First-principles data

Au2BaS4Sn (C2221, #20), 600 K
functional: r²SCAN+rVV10
median free path of the heat carriers: 13 nm
thermal-conductivity-weighted median phonon group velocity: 1.4 km/s
τ_median of heat-conducting phonons: 7.5 ps

CaO6PdSe (P312, #149), 300 K
functional: r2SCAN
median free path of the heat carriers: 43 nm
thermal-conductivity-weighted median phonon group velocity: 3.4 km/s
τ_median of heat-conducting phonons: 13 ps

Li2SeO4 (R-3), at 600 K
functional: r2SCAN
median free path of the heat carriers: 18 nm
thermal-conductivity-weighted median phonon group velocity: 2.5 km/s
τ_median of heat-conducting phonons: 6.7 ps

Bi2FeO6Sn (P21/c, #14), 300 K
functional: r²SCAN+U
median free path of the heat carriers: 11 nm
thermal-conductivity-weighted median phonon group velocity: 2.1 km/s
τ_median of heat-conducting phonons: 4.7 ps

distorted perovskite strontium hafnium sulfide, 300 K
functional: r2SCAN
median free path of the heat carriers: 29 nm
thermal-conductivity-weighted median phonon group velocity: 2.3 km/s
τ_median of heat-conducting phonons: 11 ps

SmMoO4F (P21/c), at 300 K
functional: r2SCAN
median free path of the heat carriers: 25 nm
thermal-conductivity-weighted median phonon group velocity: 2.3 km/s
τ_median of heat-conducting phonons: 7.9 ps

I6K2O18Ti (R-3, #148), 600 K
functional: r2SCAN
median free path of the heat carriers: 4.9 nm
thermal-conductivity-weighted median phonon group velocity: 1.9 km/s
τ_median of heat-conducting phonons: 2.3 ps

InAl3Sb4 (P-43m), at 300 K
functional: r²SCAN+rVV10
median free path of the heat carriers: 280 nm
thermal-conductivity-weighted median phonon group velocity: 2.2 km/s
τ_median of heat-conducting phonons: 110 ps

AlCrO3 (R-3, #148), 300 K
functional: r²SCAN+U
median free path of the heat carriers: 77 nm
thermal-conductivity-weighted median phonon group velocity: 5.2 km/s
τ_median of heat-conducting phonons: 13 ps

YTiSbO6 (P-31c), at 600 K
functional: r2SCAN
median free path of the heat carriers: 17 nm
thermal-conductivity-weighted median phonon group velocity: 3.2 km/s
τ_median of heat-conducting phonons: 4.7 ps

N2O3Zr3 (Cmc21, #36), 300 K
functional: r2SCAN
median free path of the heat carriers: 62 nm
thermal-conductivity-weighted median phonon group velocity: 3.5 km/s
τ_median of heat-conducting phonons: 15 ps

K2Mg(SeO3)2 (R-3m), at 300 K
functional: r2SCAN
median free path of the heat carriers: 4.9 nm
thermal-conductivity-weighted median phonon group velocity: 2.6 km/s
τ_median of heat-conducting phonons: 1.9 ps